Simulation summary

HSE06+D3 gives Cu1 P3 Si2 in Imm2 a unit cell volume (Z = 2) of 207.7 Å³.